DFT results

LDA gives Hg2SSe (P3m1) (remark: doubtful: it includes the strain energy of another functional's geometry) a structural energy difference relative to the I4̄2d form of 9.50 meV/atom.